Calculated properties

Q: What does PBE0 give for cubic CaTiO3 in Pm-3m?
A: The volume of the conventional unit cell (5 atoms) is 56.70 Å³.